DFT results

Sr4Mg3 (space group No. 139) by r²SCAN => cell volume V 562.8 Å³, number of formula units Z 2, volume per atom 40.20 Å³
K2NiP2 (space group Cmcm) by PBE => cell volume V 502.8 Å³, number of atoms in the cell 20
ordered Zn0.875Hg0.125Se0.875Te0.125 (space group No. 156) by PBEsol => cell volume V (16 atoms) 381.9 Å³
YFeBr (space group No. 164) by r²SCAN+rVV10 => cell volume V 141.4 Å³, number of formula units Z 2